First-principles data

## Sr2(CN2)Cl2 (C2/m)
r2SCAN meta-GGA results
E_form: -1.82 eV atom⁻¹

## La3SnO6 (Cmc2_1, #36)
HSE06 + SOC results
Seebeck tensor component Scc at 300 K without doping: 0 μV/K
Seebeck tensor component Scc at 600 K without doping: 1 μV/K

## CGe3Si8 (P3m1, #156)
HSE06 hybrid DFT results
theoretical Eg: 0.00 eV

## 15R-zinc sulphide (R3m, #160), S antisite on the Zn site (S_Zn), site 3a at 0 0 0
r2SCAN with HSE06 band edges results
charge-state transition level (−1/−2) referenced to the VBM: 2.05 eV
charge-state transition level (−1/−2) under the CBM: 1.37 eV

## Sr2Pr2O5 (R-3m, #166)
r2SCAN meta-GGA results
ρ: 5.93 g cm⁻³
decomposition energy (negative if stable): 21 meV/atom

## ScMnGe(001) (I4/mmm, #139), 13.4 Å film
PBEsol+DMFT results
maximum long-time d-shell magnetic moment in the paramagnetic phase: 1.842 μB
highest instantaneous on-site magnetic moment of the d electrons: 2.592 μB

## Rh6Zn5Sb (Immm)
r2SCAN meta-GGA results
avg. Bader charge (Rh): -0.52 e
avg. Bader charge (Zn): 0.49 e
avg. Bader charge (Sb): 0.70 e

## Hf2Mn12P7 (P-6, #174)
r2SCAN meta-GGA results
maximum sphere-projected spin moment: 3.49 μB

## hydrogen bromide phase III
r2SCAN+rVV10 results
m*_DOS (electrons): 0.42 m_0
Nc at 300 K: 6.9e+18 cm⁻³
gap to the next-higher conduction band: 0.30 eV
mh: 1.4 m_0
hole DOS effective mass: 1.9 m_0
valence band effective density of states Nv at 300 K: 6.8e+19 cm⁻³

## AgHg2InS4 (Cm, #8), Sb substituting for Hg (Sb_Hg) (site 1 of 2), 1 in 8
PET-OMat-S (machine-learned potential) results
ΔE_sub: 0.43 eV

## LaIn2Al (P4/mmm, #123)
r2SCAN meta-GGA results
La 5d orbital occupancy per atom: 2.6
occupied La 5d band center relative to the Fermi level: -2.10 eV
La 4f orbital occupancy per atom: 0.1
occupied La 4f band center relative to the Fermi level: -1.19 eV
In 5s orbital occupancy per atom: 1.1
occupied In 5s band center relative to the Fermi level: -5.24 eV

## Ca2HfWO6 (P21/c)
r2SCAN+U results
ΔE to next VB (same spin): 0.00 eV

## Au3F8 (P2_1/c, #14)
r2SCAN+rVV10 results
electron effective mass m*: 6.70 m_0

## CaLa2Si2 (P4/mbm), Ga substituting for Si, 1 in 12
r2SCAN meta-GGA results
ΔE_sub: 0.52 eV

## Ag5SeO6 (C2/m, #12)
r2SCAN meta-GGA results
Ag-4d N(EF) per eV per Ag atom: 0.26
Se-4p N(EF) per eV per Se atom: 0.007
O-2p N(EF) per eV per O atom: 0.29

## CuAu-ordered Ga0.5Al0.5As, Mg substituting for Al (Mg_Al), in the growth that favours it most
r2SCAN with HSE06 band edges results
formation energy at the VBM for charge state 0: 1.25 eV
formation energy at the VBM for charge state -1: 1.28 eV

## Ni2CuZn (Cm, #8)
r2SCAN meta-GGA results
g(EF): 0.62 per eV per atom

## Y5Fe4CoB5 (P4/n, #85)
r2SCAN meta-GGA results
E_form: -0.33 eV atom⁻¹

## SrTlO3 (Pm-3m, #221), on the lattice of BaTlO3
DFT (PBEsol) results
compression modulus: 87 GPa

## C10H10Br2CdN6O2 (P-1)
HSE06+D3(BJ) results
remark: doubtful: it includes the strain energy of another functional's geometry
E_form: -0.28 eV atom⁻¹

## NaYNiH6 (F-43m)
r2SCAN meta-GGA results
Re(ε) at 633 nm: 1.3
dielectric loss factor ε″ at 633 nm wavelength: 4.1

## Ti7VN8 (Fm-3m, #225), at 300 K
r2SCAN meta-GGA results
size of cubic forces relative to harmonic forces in per cent for classical thermal motion: 13
percent 4-phonon contribution to τ⁻¹ of heat-carrying phonons: 21

## Ta24W7Bi (Fm-3m, #225)
r2SCAN meta-GGA results
magnetization M: 0.00 μ_B/atom

## Hf2AlN MAX phase (P6_3/mmc, #194), neutral N monovacancy (V_N), 32-atom cell
rev-vdW-DF2 results
electronic density of states near the Fermi level (within about 0.4 eV): 0.441 states/eV per atom